{"compound": "HgK2O4Ti", "space_group": "Amm2", "method": "r2SCAN", "volume of the unit cell (Z = 2) [Å³]": 258.1}
{"compound": "Hf3N3Ta", "space_group": "R3m", "method": "r2SCAN", "conventional cell volume (hexagonal axes) [Å³]": 271.4, "number of atoms in the cell": 21}
{"compound": "LaCu4GeP2", "space_group": "P4/nmm", "method": "r2SCAN", "conventional cell volume [Å³]": 252.3, "number of atoms in the cell": 16}
{"compound": "InLiS2", "space_group": "Pna2_1", "method": "LAK", "conventional cell volume (16 atoms) [Å³]": 374.2}
{"compound": "MgZnO2", "space_group": "P4/mmm", "method": "PET-OMAD-S (machine-learned potential)", "cell volume [Å³]": 38.20, "number of formula units Z": 1}
{"compound": "CaPdF4", "space_group": "I4/mcm", "method": "r2SCAN", "unit cell volume (Z = 4) [Å³]": 321.6, "volume per atom [Å³]": 13.40}
{"compound": "Hf2Mo2V", "space_group": "R-3m", "method": "HSE06", "unit-cell volume (hexagonal axes) [Å³]": 260.0, "number of atoms in the cell": 15}
{"compound": "AlGa3P4", "space_group": "P-43m", "method": "HSE06", "volume of the conventional unit cell (8 atoms) [Å³]": 163.4}
{"compound": "LaO3Y", "space_group": "R-3", "method": "r2SCAN", "volume of the unit cell (hexagonal axes) [Å³]": 481.4, "number of formula units Z": 6}
{"compound": "Ta2AgAl", "space_group": "Pmmm", "method": "PBE", "volume of the conventional unit cell (4 atoms) [Å³]": 69.15}
{"compound": "rorisite (CaClF)", "space_group": "P4/nmm", "method": "SevenNet-l3i5 (machine-learned potential)", "unit cell volume (6 atoms) [Å³]": 106.7}
{"compound": "Ti6GaPb", "space_group": "P-6m2", "method": "r2SCAN", "conventional cell volume [Å³]": 138.8, "number of formula units Z": 1}
{"compound": "Dy3HfRb3S8", "space_group": "R-3m", "method": "r²SCAN+rVV10", "cell volume (hexagonal axes, 45 atoms) [Å³]": 1246}
{"compound": "Cd8Mg8O15S", "space_group": "P1", "method": "r²SCANh", "unit cell volume (Z = 1) [Å³]": 369.9, "volume per atom [Å³]": 11.56}
{"compound": "Al5As4B2Sb3", "space_group": "R3m", "method": "N12", "unit cell volume (hexagonal axes, 42 atoms) [Å³]": 926.3}
{"compound": "BaB2C8", "space_group": "Amm2", "method": "HSE06", "unit cell volume (Z = 2) [Å³]": 295.7}
{"compound": "AuCaZn", "space_group": "Pnma", "method": "HSE06", "volume of the unit cell [Å³]": 261.0, "number of formula units Z": 4, "volume per atom [Å³]": 21.75}
{"compound": "In5LaLi", "space_group": "P4/mmm", "method": "PBEsol", "unit cell volume (Z = 1) [Å³]": 171.4, "volume per atom [Å³]": 24.49}
{"compound": "calcite-type BGaO3", "method": "PET-MAD-S 1.6 (machine-learned potential)", "volume of the unit cell (hexagonal axes, 30 atoms) [Å³]": 257.7, "volume per atom [Å³]": 8.589}
{"compound": "AlCoY", "space_group": "Imma", "method": "r2SCAN", "unit-cell volume (Z = 4) [Å³]": 211.8}
{"compound": "Zn8Te2Se5S", "space_group": "P3m1", "method": "r2SCAN", "unit cell volume [Å³]": 380.2, "number of atoms in the cell": 16}
{"compound": "rhombohedral AlLaO3", "space_group": "R-3c", "method": "B3LYP", "cell volume V (hexagonal axes) [Å³]": 334.8, "number of atoms in the cell": 30, "volume per atom [Å³]": 11.16}
{"compound": "Bi5CoDy3", "space_group": "P6_3/mcm", "method": "PBE", "unit cell volume (Z = 2) [Å³]": 486.5}
{"compound": "AlInS2", "space_group": "I2_12_12_1", "method": "PET-OMAD-S (machine-learned potential)", "unit cell volume [Å³]": 406.2, "number of atoms in the cell": 16}
{"compound": "AgGaSn2", "space_group": "P4/mmm", "method": "LDA", "conventional cell volume [Å³]": 83.84, "number of atoms in the cell": 4}
{"compound": "Al5Fe3", "space_group": "Cmmm", "method": "PBEsol", "unit cell volume (16 atoms) [Å³]": 198.4}
{"compound": "CdS3TeZn3", "space_group": "Cm", "method": "PBEsol", "volume of the conventional unit cell [Å³]": 360.3, "number of formula units Z": 2}
{"compound": "BaCuSi2", "space_group": "Cmcm", "method": "HSE06", "volume of the conventional unit cell [Å³]": 341.4, "number of formula units Z": 4, "volume per atom [Å³]": 21.34}
{"compound": "Ca2N4SrW", "space_group": "Pmn2_1", "method": "r2SCAN", "unit cell volume (16 atoms) [Å³]": 280.2, "volume per atom [Å³]": 17.51}
{"compound": "Cs3KAg2P2", "space_group": "Pm", "method": "PBEsol+D3", "cell volume (8 atoms) [Å³]": 248.6}
{"compound": "Co2Fe5Ni5", "space_group": "C2/m", "method": "r2SCAN", "cell volume (24 atoms) [Å³]": 267.8}
{"compound": "LaNi2Sn", "space_group": "R-3m", "method": "SevenNet-l3i5 (machine-learned potential)", "cell volume (hexagonal axes) [Å³]": 241.6, "number of atoms in the cell": 12, "volume per atom [Å³]": 20.13}